crystal & space group & functional & remark & result \\
\hline
CsAgMgSe$_2$ & P$\bar{4}$m2 & PET-OMat-S+D3(BJ) (machine-learned potential) & - & unit cell volume (Z = 1) 153.0 Å³; volume per atom 30.60 Å³ \\
BaY$_2$IrPt & Pmmn & r²SCAN+rVV10 & - & unit cell volume 573.2 Å³; number of formula units Z 4 \\
Li$_2$CdSnS$_4$ & I$\bar{4}$ & HSEsol & - & cell volume (Z = 2) 355.8 Å³ \\
As$_2$O$_3$ & P1 & r²SCAN+D4 & - & volume of the conventional unit cell 338.6 Å³; number of atoms in the cell 20 \\
Hf$_2$AuC & P6$_3$/mmc & DFT (PBEsol) & - & cell volume 127.9 Å³; number of atoms in the cell 8 \\
BaMo$_6$S$_8$ & R$\bar{3}$ & DFT (PBE) & - & unit-cell volume (hexagonal axes) 901.4 Å³; number of formula units Z 3; volume per atom 20.03 Å³ \\
Ca$_2$Ir$_2$Ga & Immm & r2SCAN meta-GGA & - & conventional cell volume 203.9 Å³; number of formula units Z 2 \\
In2PAs & P-4m2 & DFT (PBEsol) & - & unit cell volume 107.1 Å³; number of formula units Z 1; volume per atom 26.78 Å³ \\
MgAg8Cd3In4 & Pm-3m & r2SCAN meta-GGA & - & unit cell volume (16 atoms) 306.7 Å³ \\
Sr$_3$Nb$_4$O$_{12}$ & Pnma & r2SCAN meta-GGA & - & cell volume V 1020 Å³; number of atoms in the cell 76; volume per atom 13.42 Å³ \\
KNa$_3$O$_2$ & R$\bar{3}$m & r²SCAN+rVV10 & - & unit cell volume (hexagonal axes) 571.3 Å³; number of formula units Z 6; volume per atom 15.87 Å³ \\
WTa$_2$S$_5$Te & P3m1 & HSE06+D3(BJ) & - & conventional cell volume (Z = 1) 165.7 Å³ \\
ordered In$_{0.5}$Ga$_{0.5}$Se & P$\bar{6}$m2 & r²SCAN+D3(BJ) & - & unit cell volume (8 atoms) 214.4 Å³ \\
LaCaNi$_4$In$_2$ & P$\bar{6}$m2 & DFT-LDA & - & unit-cell volume 147.9 Å³; number of formula units Z 1 \\
1T-GeI$_2$ & - & r²SCAN+rVV10 & - & unit-cell volume 106.8 Å³; number of formula units Z 1; volume per atom 35.60 Å³ \\
SrRuO$_3$ & Imma & r2SCAN meta-GGA & - & unit-cell volume 243.9 Å³; number of atoms in the cell 20 \\
layered LiNbO$_2$ & - & SevenNet-l3i5 (machine-learned potential) & - & conventional cell volume (Z = 2) 79.21 Å³ \\
CrTiCN & P4/mmm & MACE-MPA-0 (machine-learned potential) & not the ground state & unit cell volume 35.76 Å³; number of atoms in the cell 4 \\
CdZnSe$_2$ & Pmn2$_1$ & r2SCAN meta-GGA & - & cell volume V 205.2 Å³; number of formula units Z 2; volume per atom 25.65 Å³ \\
Sb$_2$B$_3$N$_3$TeI & P321 & r²SCAN+rVV10 & - & unit cell volume (20 atoms) 426.0 Å³ \\
Hf4CdC2As & P-6m2 & r2SCAN meta-GGA & - & unit-cell volume (8 atoms) 133.3 Å³ \\
Ba$_2$ZrTiO$_6$ & Fm$\bar{3}$m & PET-OMAD-S+D3(BJ) (machine-learned potential) & - & unit-cell volume 530.5 Å³; number of formula units Z 4 \\
ScB$_3$N$_4$ & Pmm2 & rev-vdW-DF2 & - & cell volume 84.92 Å³; number of atoms in the cell 8 \\
La$_6$NbO$_{12}$ & R$\bar{3}$ & DFT (PBEsol) & - & unit cell volume (hexagonal axes, Z = 3) 893.5 Å³; volume per atom 15.68 Å³ \\
Ni$_2$B & I4/mcm & PET-OMat-S (machine-learned potential) & - & cell volume 104.8 Å³; number of atoms in the cell 12 \\
MgLaZn$_2$In & F222 & DFT (PBEsol) & - & unit cell volume 1315 Å³; number of atoms in the cell 60 \\
TmYAg2 & Fm-3m & DFT (PBE) & - & unit cell volume (16 atoms) 388.1 Å³ \\
Na$_2$CaSiO$_4$ & Pc & DFT (PBEsol) & - & volume of the conventional unit cell (Z = 2) 227.4 Å³ \\
ScAlPAs & P3m1 & DFT (PBEsol) & - & cell volume 192.6 Å³; number of atoms in the cell 8 \\
alpha-CsSnI$_3$ & - & r2SCAN meta-GGA & - & volume of the conventional unit cell (5 atoms) 241.0 Å³ \\
SrSnO2 & P21/m & rev-vdW-DF2 & doubtful & unit cell volume (8 atoms) 160.8 Å³; volume per atom 20.10 Å³ \\
BaPt$_2$Sn$_2$ & I4/mmm & SevenNet-l3i5 (machine-learned potential) & - & unit-cell volume (10 atoms) 261.6 Å³ \\